We ran HSE06+BSE on K₂Li₂SeTe [P4mm] and found that its real part of the complex refractive index at 589 nm with excitonic effects is 2.449.

We ran HSE06+BSE on LiCaCoH₆ [F4̄3m] and found that its real part of the complex refractive index at 589 nm with excitonic effects is 2.048.